{"formula": "silver (Ag)", "xc": "DFT (LDA)", "conventional cell volume (4 atoms) [Å³]": 64.12}